Computed values

Task: estimate the GGA-PBEsol result for In₂Ga₂NAs₃ (P3m1, No. 156).
Answer: lowest zone-center optical phonon frequency (negative if imaginary) 34.93 cm-1

Task: estimate the GGA-PBEsol result for Nb₆WRh intermetallic (I4/mmm, No. 139).
Answer: lowest zone-center optical phonon frequency (negative if imaginary) 125.3 cm-1

Q: What does HSE give for Si₄S₇O (P1, No. 1)?
A: The lowest zone-center optical phonon frequency (negative if imaginary) is 56.41 cm-1.

Task: estimate the LC-ωPBE result for BaCaOSe (P6₃mc, No. 186) (fixed BaCaOS cell).
Answer: lowest zone-center optical phonon frequency (negative if imaginary) 51.19 cm-1

Task: estimate the GGA-PBEsol result for ordered Cd₀.₅Zn₀.₅S (P-4m2, No. 115) (+1.6% equibiaxial strain in (110), other strain components zero).
Answer: lowest zone-center optical phonon frequency (negative if imaginary) 47.47 cm-1

Task: estimate the PET-MAD-S 1.6 (machine-learned potential) result for Nb2W5 (R-3m).
Answer: lowest zone-center optical phonon frequency (negative if imaginary) 114.1 cm-1

Q: What does r2SCAN+D3(BJ) give for AsFCl2 (Cm) (at 3 GPa)?
A: The lowest zone-center optical phonon frequency (negative if imaginary) is 84.38 cm-1.

Task: estimate the HSE result for La₂PtNiB₂N₂ (P-4m2, No. 115).
Answer: lowest zone-center optical phonon frequency (negative if imaginary) 104.0 cm-1

Task: estimate the GGA-PBEsol result for GaAlBiSb (gallium aluminum bismuth antimonide) (Cc, No. 9) (+1.5% shear, axes [001] and [010]).
Answer: lowest zone-center optical phonon frequency (negative if imaginary) 41.14 cm-1

Q: What does PET-OMAD-S (machine-learned potential) give for Al₅Sn₂ intermetallic (C2/m, No. 12)?
A: The lowest zone-center optical phonon frequency (negative if imaginary) is 46.67 cm-1.

Task: estimate the GGA-PBEsol result for Ag₂HgGeS₄ (I-42m, No. 121).
Answer: lowest zone-center optical phonon frequency (negative if imaginary) 25.27 cm-1

Task: estimate the DFT-LDA result for GeAs2Te4 (R-3m) (+2.4% biaxial strain in the (0001) plane).
Answer: lowest zone-center optical phonon frequency (negative if imaginary) -68.80 cm-1

Task: estimate the PET-OMAD-S (machine-learned potential) result for TiNb₂V₂N₅ (titanium niobium vanadium nitride) (P3m1, No. 156).
Answer: lowest zone-center optical phonon frequency (negative if imaginary) 109.1 cm-1

Task: estimate the GGA-PBEsol result for BePbSb2 (I-42d) (-1% biaxial strain in the (100) plane).
Answer: lowest zone-center optical phonon frequency (negative if imaginary) 38.75 cm-1

Task: estimate the optB86b-vdW result for gamma′-Ni₃Al (Pm-3m, No. 221).
Answer: lowest zone-center optical phonon frequency (negative if imaginary) 203.1 cm-1

Task: estimate the PET-OMAD-S (machine-learned potential) result for Ge₉C (R3m, No. 160) (-0.8% [0001] uniaxial strain).
Answer: lowest zone-center optical phonon frequency (negative if imaginary) 43.51 cm-1

Task: estimate the r²SCAN result for Ca2NiPtGa (Imm2) (at 6 GPa).
Answer: lowest zone-center optical phonon frequency (negative if imaginary) 106.2 cm-1

Q: What does GGA-PBEsol give for CoS (cobalt sulfide) (P6₃/mmc, No. 194) (fixed TaS cell)?
A: The lowest zone-center optical phonon frequency (negative if imaginary) is -193.3 cm-1.

Q: What does GGA-PBEsol give for HfVF₆ (hafnium vanadium fluoride) (Fm-3m, No. 225)?
A: The lowest zone-center optical phonon frequency (negative if imaginary) is 31.44 cm-1.

Task: estimate the GGA-PBEsol result for RhIrNi₂Al₄ intermetallic (Pmm2, No. 25).
Answer: lowest zone-center optical phonon frequency (negative if imaginary) 74.94 cm-1, electron-phonon interaction constant lambda 0.311 and conduction-electron mean free path at 300 K 18.42 nm

Task: estimate the rigid-ion Morse (force field) result for ilmenite NiTiO₃ (R-3, No. 148) (+4.5% [1-100] uniaxial strain) (remark: not the ground state).
Answer: lowest zone-center optical phonon frequency (negative if imaginary) 136.6 cm-1

Task: estimate the PET-OMAD-S (machine-learned potential) result for Na3SbSe4 (I-42m).
Answer: lowest zone-center optical phonon frequency (negative if imaginary) 31.45 cm-1

Task: estimate the r²SCAN result for Au2CuSiTe4 (I-4).
Answer: lowest zone-center optical phonon frequency (negative if imaginary) 29.53 cm-1

Q: What does MACE-MPA-0 (machine-learned potential) give for Sr₄NiPtCu₂P₄ (Imm2, No. 44)?
A: The lowest zone-center optical phonon frequency (negative if imaginary) is 67.71 cm-1.

Task: estimate the PET-OMAD-S+D3(BJ) (machine-learned potential) result for SiTe (Cmc2₁, No. 36) (-2% biaxial strain parallel to (010)) (remark: doubtful: it relaxed to a cell whose proportions differ from the given one's by over 8%).
Answer: lowest zone-center optical phonon frequency (negative if imaginary) -26.45 cm-1

Q: What does GGA-PBEsol give for RhNiZn2 (P4/mmm)?
A: The lowest zone-center optical phonon frequency (negative if imaginary) is 83.77 cm-1.

Task: estimate the HSE result for InAl₃N₂P₂ (P3m1, No. 156).
Answer: lowest zone-center optical phonon frequency (negative if imaginary) 55.23 cm-1

Q: What does GGA-PBEsol give for Au₂AgGa intermetallic (R-3m, No. 166)?
A: The lowest zone-center optical phonon frequency (negative if imaginary) is 40.05 cm-1.

Q: What does r²SCAN give for CuZnAs (copper zinc arsenide) (P6₃mc, No. 186)?
A: The lowest zone-center optical phonon frequency (negative if imaginary) is 36.88 cm-1.

Q: What does r2SCAN+D3(BJ) give for CuScSe₂ (copper scandium selenide) (Pmm2, No. 25) (P = 0.5 GPa)?
A: The lowest zone-center optical phonon frequency (negative if imaginary) is 120.7 cm-1.

Task: estimate the PET-OMat-S (machine-learned potential) result for MoP (molybdenum phosphide) (P-6m2, No. 187) (-3% biaxial strain parallel to (11-20)).
Answer: lowest zone-center optical phonon frequency (negative if imaginary) 400.8 cm-1

Q: What does r²SCAN give for Al₈P₄As₃Sb (P3m1, No. 156) (-1.5% [11-20] uniaxial strain)?
A: The lowest zone-center optical phonon frequency (negative if imaginary) is 36.33 cm-1.